Calculated properties

Zr2Cr3Fe (Amm2) was studied in DFT (r2SCAN), where its plasma energy equals 1.89 eV, its rms Fermi velocity ⟨v_F²⟩^(1/2) equals 1.58 ×10⁵ m/s, its figure of merit ρ_0λ equals 23.8 ×10⁻¹⁶ Ω m², its lowest plasma frequency ω_p equals 1.57 eV, its ħω_p (max) equals 2.14 eV and its product of resistivity and electron mean free path along the most favourable axis equals 19.9 ×10⁻¹⁶ Ω m².

Within DFT (r2SCAN), Zr5In6 (Immm) is found to have a plasma energy of 2.65 eV, an rms Fermi velocity ⟨v_F²⟩^(1/2) of 3.42 ×10⁵ m/s, a figure of merit ρ_0λ of 25.7 ×10⁻¹⁶ Ω m², a lowest plasma frequency ω_p of 1.90 eV, a ħω_p (max) of 3.28 eV and a product of resistivity and electron mean free path along the most favourable axis of 16.5 ×10⁻¹⁶ Ω m².

Within r2SCAN+rVV10, GeVSe3 (P21/m, monoclinic) is found to have a plasma energy of 0.63 eV, an rms Fermi velocity ⟨v_F²⟩^(1/2) of 2.02 ×10⁵ m/s, a figure of merit ρ_0λ of 289 ×10⁻¹⁶ Ω m², a lowest plasma frequency ω_p of 0.20 eV, a ħω_p (max) of 0.88 eV and a product of resistivity and electron mean free path along the most favourable axis of 170 ×10⁻¹⁶ Ω m².

Within r2SCAN+rVV10, Y6Se3S2 (R-3m, rhombohedral) is found to have a plasma energy of 2.47 eV, an rms Fermi velocity ⟨v_F²⟩^(1/2) of 3.56 ×10⁵ m/s, a figure of merit ρ_0λ of 32.2 ×10⁻¹⁶ Ω m², a lowest plasma frequency ω_p of 1.74 eV, a ħω_p (max) of 2.77 eV and a product of resistivity and electron mean free path along the most favourable axis of 26.6 ×10⁻¹⁶ Ω m².

CaYRhPt (F-43m) was studied in DFT (r2SCAN), where its plasma energy equals 3.67 eV, its rms Fermi velocity ⟨v_F²⟩^(1/2) equals 5.03 ×10⁵ m/s and its figure of merit ρ_0λ equals 20.4 ×10⁻¹⁶ Ω m².

Ga2PdHf (Pnma, orthorhombic) was studied in DFT (r2SCAN), where its plasma energy equals 1.49 eV, its rms Fermi velocity ⟨v_F²⟩^(1/2) equals 3.14 ×10⁵ m/s, its figure of merit ρ_0λ equals 78.6 ×10⁻¹⁶ Ω m², its lowest plasma frequency ω_p equals 1.23 eV, its ħω_p (max) equals 1.84 eV and its product of resistivity and electron mean free path along the most favourable axis equals 56.4 ×10⁻¹⁶ Ω m².

Within DFT (r2SCAN), Ga3FeLa (Pm-3m, cubic) is found to have a plasma energy of 1.81 eV, an rms Fermi velocity ⟨v_F²⟩^(1/2) of 2.68 ×10⁵ m/s and a figure of merit ρ_0λ of 47.0 ×10⁻¹⁶ Ω m².

Within DFT (r2SCAN), Ga2BaH2 (P-3m1, trigonal) is found to have a plasma energy of 1.24 eV, an rms Fermi velocity ⟨v_F²⟩^(1/2) of 5.11 ×10⁵ m/s, a figure of merit ρ_0λ of 176 ×10⁻¹⁶ Ω m², a lowest plasma frequency ω_p of 1.01 eV, a ħω_p (max) of 1.34 eV and a product of resistivity and electron mean free path along the most favourable axis of 161 ×10⁻¹⁶ Ω m².